compound & space group & case & theory & result \\
\hline
Na$_4$Co$_7$O$_{14}$ & #174 & - & r2SCAN+U shifted to the HSE06 gap & calculated energy difference ΔE (absorption onset minus band gap) 0.16 eV; absorption threshold for vertical transitions at α = 10 μm⁻¹ 2.69 eV; α at 589 nm (direct transitions only) 0.00 per μm; ideal solar cell efficiency for a 0.5 μm thick absorber with direct absorption only 12.3 % \\
Ru$_5$Zn$_2$B$_4$ & #55 & - & DFT-r2SCAN & ruthenium 4d occupation number per atom 7.3; Ru 4d-band center vs. E$_F$ (occupied states) -2.98 eV; zinc 3d occupation number per atom 10; Zn 3d-band center vs. E$_F$ (occupied states) -7.02 eV; boron 2p occupation number per atom 2.4; B 2p-band center vs. E$_F$ (occupied states) -4.59 eV \\
TiRhSi$_2$ & #62 & - & DFT-r2SCAN & electronic DOS at the Fermi energy 0.46 per eV per atom \\
Y2ScPt2In3 & Amm2 & - & DFT-r2SCAN & L* value 79; CIELAB a* (+ red, − green) 0.00; b* coordinate in CIELAB colour space 5; C* (CIELAB color) 5 \\
TiRhIrZn & #216 & - & DFT-r2SCAN & modulus of elasticity in shear 107 GPa; Young's modulus 278 GPa; Poisson coefficient 0.30; D$_{calc}$ 12.2 g/cm^3; modulus of hydrostatic compression 231 GPa; A$_U$ 0.21 \\
PtNi$_7$ & #225 & - & DFT-r2SCAN & frequency of the lowest Γ-point optical mode (negative values denote imaginary frequencies) 114.4 cm⁻¹ \\
double perovskite lanthanum nickel manganite & #14 & (11$\bar{2}$) facet & r2SCAN+U & surface ionization potential (IP) 5.91 eV \\
Zr$_5$In$_3$ & #65 & - & DFT-HSE06 & volume 22.2 Å³/atom \\